Computed values

| Compound | Symmetry | Method | Lowest dipole-allowed exciton energy [eV] |
|---|---|---|---|
| BaNiO3 | P63mc | HSE06+BSE | 2.860 |